When CaTe2O5 (space group P2_1/c) is calculated with r²SCAN, the vibrational entropy (50 K) is 21.6 J/(mol K), the vibrational entropy (100 K) is 60.0 J/(mol K), the vibrational entropy (200 K) is 131.2 J/(mol K), the vibrational entropy (298 K) is 188.8 J/(mol K), the vibrational entropy (600 K) is 310.4 J/(mol K) and the vibrational entropy (1000 K) is 407.2 J/(mol K).